First-principles data

Ta5Ga3 [I4/mcm]
functional: r2SCAN meta-GGA
dω/dP of the highest-frequency phonon: 2.6 cm-1/GPa
mode gamma of the highest-energy phonon: 1.70
minimum Grüneisen coefficient of vibrational modes with wavenumbers of at least 50 cm-1: 1.2
modulus of volume elasticity: 195 GPa

cuspidine-type Nd4Ga2O9
functional: r2SCAN meta-GGA
remark: 4f levels left out
hydrostatic pressure coefficient of the energy gap: 25.6 meV/GPa
theoretical band gap volume deformation potential: -3.17 eV
theoretical direct band gap deformation potential ∂Eg,dir/∂ln V: -3.17 eV
incompressibility K: 124 GPa

Pd4In3 [R-3]
functional: r2SCAN meta-GGA
modulus of rigidity: 20.4 GPa
Young's modulus (Y): 58.2 GPa
Poisson's ratio ν: 0.42
density ρ: 10.7 g/cm^3
incompressibility K: 126 GPa
elastic anisotropy (universal index): 19

Cs2AuHI6 [I4/mmm]
functional: r2SCAN+rVV10
convex hull distance ΔE_hull: 6 meV per atom
cohesive energy of the solid: 2.43 eV atom⁻¹
density ρ: 5.18 g/cm^3
DFT+SOC formation energy: -0.777 eV atom⁻¹

AuBiOSe [P4/nmm], on the lattice of AgBiOSe
functional: DFT-LDA
DOS within ~0.2 eV of EF: 0.139 states/eV per atom

Sr2YAg5S6 [C2/m]
functional: r2SCAN meta-GGA
specific heat cv at 298 K: 0.333 J/(g K)

amorphous Si10Ge7Se83
functional: r2SCAN meta-GGA
remark: a learned potential made the glass
static relative permittivity: 6.929

Cu10Co4MnSn5S20 [I-4]
functional: HSE06 hybrid DFT
theoretical band gap Eg: 1.64 eV

Fr2US4 [I4/mmm]
functional: r2SCAN+rVV10
convex hull distance ΔE_hull: 0.0 meV per atom
density ρ: 5.68 g/cm^3
DFT+SOC formation energy: -1.507 eV atom⁻¹

Sn4SbTe2 (0001) [R-3m]
functional: r2SCAN meta-GGA
E_vac − EF: 5.10 eV

HfZrTi2S8 [P3m1]
functional: MGGAC
theoretical band gap Eg: 0.73 eV

InSbS3 [Pnma]
functional: r2SCAN+rVV10 shifted to the HSE06 gap
refractive index for 589 nm light polarised parallel to the a-axis: 3.15
refractive index along the b axis at 589 nm: 3.30
refractive index nc at 589 nm: 3.40

Ag2ZnVTe4 [I-4]
functional: AM05
DOS within ~0.2 eV of EF: 0.373 states/eV per atom
DOS spin polarization near EF: 99.89 %
maximum local spin moment: 1.291 μ_B

Hf2TiPd4P4 [Pm], ε_[001] = -0.75%, uniaxial
functional: r2SCAN meta-GGA
energy relative to the unstrained structure: 0.639 meV per atom
uniaxial tensile stress (negative in compression): -1.643 GPa

Tm2S3 [R-3c]
functional: r2SCAN meta-GGA
remark: 4f levels left out
convex hull distance ΔE_hull: 14 meV per atom
density ρ: 5.98 g/cm^3
observed: Tm2S3 (novel type): density 6.06 g/cm³ (after shock compression)

Nb4GaSb2 [I4/mcm]
functional: PET-OMat-S (machine-learned potential)
elastic stiffness constant C44: 68.13 GPa
Poisson's ratio from the Hill-averaged bulk and shear moduli: 0.261
polycrystalline longitudinal sound velocity: 5.099 km s⁻¹
isotropic aggregate VS: 2.899 km s⁻¹
ΘD (elastic): 354.5 K